Sc3WN5 (space group R-3, rhombohedral) was studied in r²SCAN, where its density equals 4.50 g/cc and its cohesive energy equals 6.38 eV atom⁻¹. Y2MgNi9 (space group R3m) was studied in r²SCAN, where its 11 component of the elastic stiffness tensor in Voigt notation equals 238 GPa, its 12 component of the elastic stiffness tensor in Voigt notation equals 113 GPa, its 13 component of the elastic stiffness tensor in Voigt notation equals 90.7 GPa, its 33 component of the elastic stiffness tensor in Voigt notation equals 259 GPa, its 44 component of the elastic stiffness tensor in Voigt notation equals 63.7 GPa and its 14 component of the elastic stiffness tensor in Voigt notation equals 13.1 GPa.